Simulation summary

According to DFT-PBE, Pb6SnS7 [R-3m] has a cell volume (hexagonal axes, 42 atoms) of 1126 Å³.
At the r²SCAN+U+rVV10 level, Sn3VO5 [P21/c] shows a cell volume of 1122 Å³ and a number of formula units Z of 8.
At the DFT (r2SCAN) level, hexagonal Zr$_{5}$CuPb$_{3}$ [#193] shows a conventional cell volume of 393.3 Å³ and a number of atoms in the cell of 18.
At the DFT (LDA) level, Bi3SbO4F4 [Cm] shows a unit cell volume of 339.1 Å³, a number of formula units Z of 2 and a volume per atom of 14.13 Å³.
According to vdW-DF3-opt2, orthorhombic LaAuO$_{3}$ [#40] has a conventional cell volume of 302.2 Å³ and a number of formula units Z of 4.
At the SCAN level, hexagonal SrLiBi [#194] shows a unit-cell volume (6 atoms) of 176.4 Å³ and a volume per atom of 29.41 Å³.
According to r²SCAN+U, monoclinic Sn$_{2}$SiO$_{4}$ [#15] has a unit cell volume (28 atoms) of 534.8 Å³ and a volume per atom of 19.10 Å³.
At the HSE12s level, ZnSc2In [Pmmm] shows a unit cell volume of 82.70 Å³, a number of atoms in the cell of 4 and a volume per atom of 20.68 Å³.
At the SCAN level, tetragonal barium peroxide [#139] shows a cell volume V of 99.07 Å³ and a number of atoms in the cell of 6.
At the DFT (r2SCAN) level, tetragonal MgZrGa [#139] shows a unit cell volume of 234.0 Å³ and a number of atoms in the cell of 12.
At the MACE-MPA-0 (machine-learned potential) level, hexagonal Na$_{2}$OsO$_{4}$ [#189] shows a unit-cell volume (Z = 3) of 263.2 Å³.
At the DFT (r2SCAN) level, hexagonal Ca$_{2}$MgZn$_{3}$ [#194] shows a cell volume V of 258.5 Å³, a number of formula units Z of 2 and a volume per atom of 21.54 Å³.
At the CHGNet 0.3.0 (machine-learned potential) level, monoclinic FeCo$_{3}$Si$_{2}$ [#12] shows a unit cell volume of 130.8 Å³, a number of formula units Z of 2 and a volume per atom of 10.90 Å³.
At the PET-OMat-S (machine-learned potential) level, BaSrNi4 [Immm] shows a volume of the unit cell (12 atoms) of 254.2 Å³.
According to rSCAN, IrSi [P213] has a cell volume of 106.6 Å³ and a number of formula units Z of 4.
According to DFT (r2SCAN), monoclinic ReFe$_{15}$P$_{64}$ [#5] has a unit-cell volume of 2275 Å³ and a number of atoms in the cell of 160.
According to DFT (r2SCAN), jamesonite Pb$_{4}$FeSb$_{6}$S$_{14}$ has a volume of the conventional unit cell (50 atoms) of 1251 Å³ and a volume per atom of 25.02 Å³.
According to DFT (r2SCAN), MnPtAu2 [P4/mmm] (remark: not the ground state) has a unit cell volume of 65.00 Å³, a number of atoms in the cell of 4 and a volume per atom of 16.25 Å³.
According to PET-OMat-S (machine-learned potential), tetragonal SrHg$_{2}$As$_{2}$ [#139] has a volume of the unit cell (Z = 2) of 264.2 Å³.
At the DFT-PBEsol level, cubic ZrAgZn$_{2}$ [#225] shows a conventional cell volume of 259.5 Å³ and a number of atoms in the cell of 16.
According to hybrid DFT (HSE06), Mg2ZnS2Se [Cmc21] has a volume of the conventional unit cell (24 atoms) of 549.6 Å³ and a volume per atom of 22.90 Å³.
According to DFT (r2SCAN), monoclinic Pb$_{2}$Th$_{5}$O$_{12}$ [#12] has a volume of the unit cell (38 atoms) of 625.1 Å³.
According to DFT-PBEsol, Ba2GaSi5In2 [Amm2] has a volume of the unit cell of 454.4 Å³ and a number of formula units Z of 2.
According to PET-OMat-S+D3(BJ) (machine-learned potential), B3 magnesium selenide has a cell volume of 207.1 Å³ and a number of atoms in the cell of 8.
According to PET-OMat-S (machine-learned potential), CaCdBr2 [R-3m] (remark: doubtful: it relaxed to a cell whose proportions differ from the given one's by over 8%) has a unit cell volume (hexagonal axes) of 565.4 Å³ and a number of atoms in the cell of 12.
According to PET-OMat-S (machine-learned potential), triclinic Ta$_{10}$Nb$_{3}$ [#2] has a unit cell volume of 237.5 Å³ and a number of formula units Z of 1.
At the hybrid DFT (HSE06) level, orthorhombic Li$_{3}$AgSe$_{2}$ [#72] shows a unit cell volume of 475.4 Å³ and a number of atoms in the cell of 24.
According to DFT-PBEsol, rhombohedral Na$_{3}$SBr [#161] has a cell volume V (hexagonal axes) of 813.3 Å³, a number of formula units Z of 6 and a volume per atom of 27.11 Å³.
At the DFT (r2SCAN) level, cubic LiReOs$_{2}$ [#225] shows a unit cell volume of 215.2 Å³ and a number of formula units Z of 4.
At the MACE-MPA-0 (machine-learned potential) level, CaPbO2S [P4mm] shows a volume of the conventional unit cell (5 atoms) of 98.01 Å³.
According to DFT (r2SCAN), trigonal Ca$_{3}$Cd$_{2}$Cu$_{2}$As$_{4}$ [#164] has a volume of the conventional unit cell of 238.3 Å³, a number of formula units Z of 1 and a volume per atom of 21.66 Å³.
According to GFN1-xTB (tight binding), RePt9 [P-6m2] (remark: doubtful: it relaxed to a cell whose proportions differ from the given one's by over 8%) has a unit cell volume (10 atoms) of 174.0 Å³.